Calculated properties

HSE06 predicts that Ga-site Cr (CrGa) in perovskite YGaO₃ (space group Pnma, orthorhombic) has a (-1/0) CTL above the VBM of 5.30 eV and a (-1/0) CTL below the CBM of 0.51 eV.
SevenNet-0 (machine-learned potential) predicts that Ga3Al2P2Sb3 (space group R3m) (on the lattice of Ga3Al2As2Sb3) (remark: without LO-TO splitting) has a highest phonon wavenumber at q = 0 (without LO–TO splitting) of 386 cm⁻¹.
HSE06 gives K₃AgMg₂F₉ (space group C2/m, monoclinic) a theoretical minimum direct energy gap of 2.56 eV.
HSE06+SOC predicts that conduction-band electrons in CdSb₂ (space group I4₁22, tetragonal) has a peak thermoelectric power factor per relaxation time at room temperature of 2.8 ×10¹⁰ W/(m K² s), a peak thermoelectric power factor per relaxation time at 600 K of 9.6 ×10¹⁰ W/(m K² s) and a peak thermoelectric power factor per relaxation time at 900 K of 19 ×10¹⁰ W/(m K² s).
r²SCAN predicts that CaMg2Ir (space group Pnma) has a cell volume per atom of 21.5 Å^3/atom.
r²SCAN+rVV10 with HSE06 band edges predicts that P-site S (SP) in CuP₁₀ (space group P1̄, triclinic) (2i site at (0.25, 0.91, 0.55), under the growth conditions most favorable for the defect) has a formation energy (E_F = E_g/2) of 0.84 eV.
r²SCAN gives LaAgSi (space group Immm) a g(E_F) of 0.20 per eV per atom.
r²SCAN+rVV10 shifted to the HSE06 gap gives KCa2Br5 (space group Immm) an energy at which direct absorption first reaches 1 per micrometre of 5.19 eV, a theoretical onset–gap separation (E_onset − E_gap) of 0.26 eV, an energy at which direct absorption first reaches 10 per micrometre of 5.65 eV, a linear absorption coefficient (direct transitions, 589 nm) of 0.00 per μm and a η_max of an ideal 0.5 μm thick solar cell (direct transitions only) of 0.0 %.
r²SCAN with HSE06 band edges gives Zr2Ga on GaAs(001) (remark: this method failed its lab check) an electron barrier height of 0.59 eV and a hole barrier height of 0.64 eV.
r²SCAN predicts that Sr₂PdTiO₆ (space group I4/m, tetragonal) has a shortest Ti–O bond length of 1.94 Å, a shortest Pd–O bond length of 1.99 Å and a shortest Sr–O bond length of 2.60 Å.
r²SCAN+rVV10 gives AgLaZnIn2 (space group I4mm) a formation energy from the elements of -0.46 eV per atom.
r²SCAN predicts that CaRhIrP₂ (space group P3₂21, trigonal) has a theoretical energy gap of 0.39 eV.